{"compound": "amorphous Se-Ge-Sb-Te (24 at.% Ge, 20 at.% Sb and 5.6 at.% Te, balance Se)", "method": "a learned potential", "density [g/cm³]": 4.871, "number density [atoms/nm³]": 33.063, "mean coordination": 2.812}